Calculated properties

At the r2SCAN+rVV10 level, C8H10Ag2N6O4S in C2/c shows a hole effective mass at 10° from the c axis of 1.2 m_e, a b-axis hole mass mh,b of 14 m_e and a hole effective mass at 10° from the a* axis of 16 m_e. At the r2SCAN+rVV10 level, CsNaPdBi2 in Cmcm shows a hole eff. mass (c direction) of 0.38 m_e, a b-axis hole mass mh,b of 1.2 m_e and a mh* (∥ a) of 1.7 m_e. At the r2SCAN+rVV10 level, LiBaPuTe3 in Cmcm shows a mh* (∥ a) of 0.42 m_e, a b-axis hole mass mh,b of 1.3 m_e and a hole eff. mass (c direction) of 2.8 m_e. According to r2SCAN+U, Mn2OF3 in Imma has a hole eff. mass (c direction) of 1.1 m_e, a b-axis hole mass mh,b of 4.1 m_e and a mh* (∥ a) of 4.7 m_e. When BiSbTe3 (R-3m) is measured, the hole mass is 0.14 m_e (single crystal, cyclotron mass, field normal to sample surface, p-type metallic sample, Shubnikov-de Haas oscillations) and the hole mass is 0.14 m_e (single crystal, cyclotron mass, p-type metallic sample, Shubnikov-de Haas oscillations). According to r2SCAN+rVV10, BiSbTe3 in R3m has a hole effective mass in the ab plane of 0.16 m_e and a hole eff. mass (c direction) of 0.40 m_e. According to r²SCAN, Zn3In2O6 in P2_1/m has a mh* (∥ a) of 1.6 m_e, a b-axis hole mass mh,b of 1.6 m_e and an out-of-plane hole effective mass (⊥ ab) of 5.7 m_e. At the r²SCAN level, AgCuP2S6 in C2/c shows a hole effective mass at 19° from the a* axis of 1.1 m_e, a hole effective mass at 19° from the c axis of 3.1 m_e and a b-axis hole mass mh,b of 6.8 m_e. According to r2SCAN+rVV10, Cs3AuS2 in R-3c has a hole effective mass in the ab plane of 2.6 m_e and a hole eff. mass (c direction) of 2.6 m_e. At the r2SCAN+rVV10 level, Rb2TaBr4F2 in C2/m shows a b-axis hole mass mh,b of 17 m_e and a hole effective mass mh* at 2° from the (001) normal of 18 m_e. According to r²SCAN, LiSCN in Pnma has a b-axis hole mass mh,b of 0.54 m_e, a hole eff. mass (c direction) of 3.2 m_e and a mh* (∥ a) of 5.4 m_e. At the r2SCAN+rVV10 level, CsTlAgBr6 in C2 shows a b-axis hole mass mh,b of 15 m_e, a hole effective mass at 12° from the a* axis of 29 m_e and a hole effective mass at 12° from the c axis of 32 m_e. At the r2SCAN+rVV10 level, Na4Ac3SbS8 in R-3m shows a hole effective mass in the ab plane of 0.71 m_e and a hole eff. mass (c direction) of 1.7 m_e.